Formula & Symmetry & Functional & B_0 [GPa] \\
\hline
MgRuGa & Pmmm & optB88-vdW & 101 \\